DFT results

r²SCAN+U predicts that Na$_5$FeF$_8$ (#65) has an average Bader charge of Na of 0.90 e, an average Bader charge of Fe of 2.11 e and an average Bader charge of F of -0.83 e.